Simulation summary

Ir6FeTi (space group P4/mmm); r2SCAN; density of states at the Fermi level with spin-orbit coupling: 0.75 per eV per atom; cohesive energy per atom with spin-orbit coupling (SOC): 6.38 eV per atom
SnAg2Ca5 (space group I4/mcm); r2SCAN; density of states at the Fermi level with spin-orbit coupling: 0.45 per eV per atom
Ir12Ru3Mn (space group P4/mmm); r2SCAN; density of states at the Fermi level with spin-orbit coupling: 0.85 per eV per atom; cohesive energy per atom with spin-orbit coupling (SOC): 6.24 eV per atom
Pt2MnAl (space group P4/mmm); r2SCAN; density of states at the Fermi level with spin-orbit coupling: 0.20 per eV per atom; cohesive energy per atom with spin-orbit coupling (SOC): 5.18 eV per atom